## ZrSSe/HfSe₂ van der Waals heterostructure
r2SCAN+rVV10 with HSE06 band edges results
remark: this method failed a lab check: barrier for holes
hole barrier from HfSe₂ into ZrSSe: 0.433 eV

## HfB₂ in contact with Cd₂SeTe(001)
r2SCAN with HSE06 band edges results
remark: this method failed a lab check: a barrier's change between two contacts on one III–V crystal; this method failed a lab check: a barrier's change between two nitrides or other such compounds on Si or Ge
electron barrier height: -0.06 eV
hole barrier height: 1.16 eV

## ScGaInAlN₄ (P1), (2+2) SL
r2SCAN results
average distance between Ga and its 4 nearest neighbours: 1.961 angstrom

## PdAuSn4 (P4/mmm), 119Sn Mössbauer spectrum
r2SCAN results
Sn isomer shift δ (vs. CaSnO₃ or SnO₂): 2.43 mm/s
electric quadrupole splitting at the tin nucleus: 0.44 mm/s
electric field gradient Vzz at Sn: -4.69 ×10²¹ V/m²
ηQ(Sn): 0.92

## Ta₇V₃O₂₀ (Cmmm)
r2SCAN results
ΔEf: -3.0 eV per atom

## ScHf₃Si₄ (Pm)
r2SCAN results
ρ(300 K): 33 uOhm cm

## CsLiMgS₂ (I4̄m2), (1 0 0) slab, slab thickness = 8.3 Å
PBEsol results
surface electron affinity (EA): 2.1 eV

## MgPd₉Cu₂ (P4/mmm)
r2SCAN results
ρλ figure of merit along the worst transport axis: 9.10 ×10⁻¹⁶ Ω m²

## cubic scandium(III) oxide, Si at the O position (SiO), 1-in-24 replacement
r2SCAN results
substitution energy E_sub: 9.7 eV

## CoPdB₂ (P2₁/c), ε_[010] = -1%, uniaxial
PBEsol results
a: 6.180 angstrom
b: 4.005 angstrom
length of lattice vector c: 5.736 angstrom
theoretical density: 8.747 g/cm3
average nearest-neighbor distance ⟨dNN⟩: 1.962 angstrom
shortest B–neighbor distance in the first coordination shell: 1.728 angstrom

## Ag₂SnAsS₄ (P1)
r2SCAN results
density of electronic states at εF: 0.56 per eV per atom

## Ba4Zr3O10 (I4/mmm)
r2SCAN results
average Bader charge of Ba: 1.56 e
average Bader charge of Zr: 2.63 e
average Bader charge of O: -1.41 e